Simulation summary

crystal  symmetry  case  functional  remark  result
TiIrCu₄  F-43m  -  r2SCAN meta-GGA  -  room-temperature resistivity 46 μΩ cm
Al₄NSb₃  I-42m  under uniaxial strain of +4.5% in the [110] direction  HSE03+SOC  -  average volume per atom 23 Å³/atom
P4/mmm FePt(001) on F-43m CdS(100)  -  -  r2SCAN+rVV10  this method failed a lab check: work of separation  work of separation 2.54 J/m2
Im-3m W(100) on Imm2 SrSi6N8(100), fit 3  -  -  r2SCAN+rVV10 with HSE06 band edges  this method failed a lab check: a barrier's change between two metals on one substrate  Schottky barrier Φn 1.68 eV; Schottky barrier Φp 2.76 eV